Calculated properties

| compound | symmetry | functional | cell volume [Å³] | number of formula units Z |
|---|---|---|---|---|
| tetragonal Zn5SSe4 | I-4m2, No. 119 | Stillinger-Weber (force field) | 444.7 | 2 |